Computed values

[r2SCAN] YNbPt2Sn2 in Pmn21: electron density of states mass = 1.3 m_e, effective density of conduction states at 300 K = 3.6e+19 per cm³, distance to the next conduction band = 0.00 eV, hole mass = 0.93 m_e, hole density of states mass = 1.3 m_e, effective density of valence states at 300 K = 3.7e+19 per cm³
[r2SCAN] cubic CuHfF6 (copper hafnium fluoride) in Fm-3m, #225: electron density of states mass = 2.3 m_e, effective density of conduction states at 300 K = 9e+19 per cm³, distance to the next conduction band of its spin = 4.27 eV, distance to the conduction bottom of the other spin = 4.22 eV, hole mass = 2.2 m_e, hole density of states mass = 6.2 m_e
[r²SCAN+rVV10] monoclinic C6H10GdN3O11P2 in C2/c, #15: electron density of states mass = 6.8 m_e, effective density of conduction states at 300 K = 4.5e+20 per cm³, distance to the next conduction band of its spin = 0.00 eV, distance to the conduction bottom of the other spin = 0.01 eV, hole mass = 13 m_e, hole density of states mass = 9.6 m_e
[r²SCAN+rVV10] rhombohedral Li4TmY3Te8 (lithium thulium yttrium telluride) in R-3m, #166: electron density of states mass = 0.88 m_e, effective density of conduction states at 300 K = 2.1e+19 per cm³, distance to the next conduction band = 0.01 eV, hole mass = 0.58 m_e, hole density of states mass = 1.7 m_e, effective density of valence states at 300 K = 5.7e+19 per cm³